{"formula": "Ruddlesden-Popper Sr4Fe3O10", "xc": "r2SCAN+U", "unscreened Drude plasma frequency ħω_p [eV]": 2.59, "minimum unscreened plasma energy over polarizations [eV]": 0.57, "lowest plasmon energy ħω_pl [eV]": 4.12, "above-plasmon transparency window width [eV]": 0.00, "absorptance averaged over the solar spectrum in the opaque limit [%]": 68, "visible light transmittance of a 10 nm film [%]": 67}
{"formula": "Mg2Pd2Ga3", "sg": "C2/m, no. 12", "xc": "r2SCAN", "remark": "metallic, and in good metals electrons carry most of the heat", "Wiedemann–Franz estimate of κ_e at T = 300 K [W/m·K]": 50, "bulk-to-shear modulus ratio": 2.17, "v_l [km s⁻¹]": 4.77, "shear wave velocity [km s⁻¹]": 2.55, "average speed of sound [km s⁻¹]": 2.85, "θ_Debye [K]": 330, "minimum lattice thermal conductivity [W/m·K]": 0.83}
{"formula": "ScAu8Ga2", "sg": "C2/m, no. 12", "xc": "r2SCAN", "minimum Au–Ga interatomic distance [Å]": 2.60, "d_NN(Au–Au) [Å]": 2.81, "minimum Sc–Au interatomic distance [Å]": 2.85}
{"formula": "PdSn3/3C-SiC(110) metal-semiconductor junction", "xc": "r2SCAN with HSE06 band edges", "remark": "this method failed its lab check", "barrier height Φ_Bn [eV]": 0.70, "barrier height Φ_Bp [eV]": 1.52}
{"formula": "SrMg2Si2", "sg": "I4/mmm, no. 139", "xc": "r2SCAN", "total magnetic moment per atom [μB/atom]": 0.00}
{"formula": "YAG (yttrium aluminum garnet)", "sg": "Ia-3d, no. 230", "case": "Si_Al center, 24d: 0.38, 0, 0.25", "xc": "DD-RSH-CAM", "remark": "further charges may be stable", "zero-phonon line (ZPL) for hole capture at q = 0 [eV]": 7.35, "Franck–Condon relaxation energy on hole trapping by the 0 charge state [eV]": 1.08, "mean phonon energy of the q → q + 1 hole-capture transition with q = 0 [meV]": 64, "S (Huang–Rhys, lower bound) for h⁺ capture at q = 0": 16.9, "crossing-point barrier for nonradiative multiphonon hole capture by the center in charge state 0 [eV]": 9.12, "luminescence peak if a centre of charge 0 captures a hole radiatively [eV]": 6.27}
{"formula": "LaIrAl2", "sg": "R3m, no. 160", "xc": "r2SCAN", "formation energy per atom [eV/atom]": -0.79}
{"formula": "ZrAu6Al2", "sg": "P-3m1", "xc": "r2SCAN", "Zr 4d partial density of states at the Fermi level per eV per Zr atom": 1.15, "Au 5d partial density of states at the Fermi level per eV per Au atom": 0.13, "Al 3p partial density of states at the Fermi level per eV per Al atom": 0.49}
{"formula": "MnAu6Al2", "sg": "C2/m, no. 12", "xc": "r2SCAN", "Fermi-level DOS including spin-orbit effects [per eV per atom]": 0.26}
{"formula": "LaYPd4Ga2", "sg": "P-6m2, no. 187", "xc": "r2SCAN", "absorption cross section per unit volume of a small sphere in water from 400 to 700 nm [μm²/μm³]": 25, "absorption cross section per unit volume of a small sphere in water from 700 to 1350 nm [μm²/μm³]": 5.1}
{"formula": "LuSc3Sb4", "sg": "Pm-3m", "xc": "r2SCAN", "formation energy per atom [eV/atom]": -1.13}
{"formula": "LaScGa4", "sg": "P6/mmm, no. 191", "xc": "r2SCAN", "worst-axis ρ_0λ [×10⁻¹⁶ Ω m²]": 15.1}
{"formula": "Au2HgGeS2Se2", "sg": "C2, no. 5", "xc": "PBEsol", "remark": "doubtful", "static relative permittivity": 13.2}
{"formula": "silver antimony diselenide", "sg": "C2/c, no. 15", "xc": "r2SCAN+rVV10 shifted to the HSE06 gap", "refractive index n (λ → ∞)": 3.92, "ion-clamped dielectric constant": 15.4, "real part of the complex refractive index at 589 nm": 5.51, "long-wavelength Δn": 0.681, "optical birefringence at 589 nm": 2.345, "direct absorption edge (α = 1 μm⁻¹) [eV]": 1.50}
{"formula": "CuAl2-type In2Cu", "sg": "I4/mcm", "xc": "WC", "calculated electronic band gap [eV]": 0.00}
{"formula": "HfTi3Mn8", "sg": "P3m1, no. 156", "xc": "r2SCAN", "unscreened plasma frequency [eV]": 1.85, "RMS Fermi velocity [×10⁵ m/s]": 1.88, "electrical resistivity times electron MFP [×10⁻¹⁶ Ω m²]": 29.3, "minimum plasma frequency [eV]": 1.49, "maximum plasma frequency [eV]": 2.42, "ρ × λ (best axis) [×10⁻¹⁶ Ω m²]": 18.2}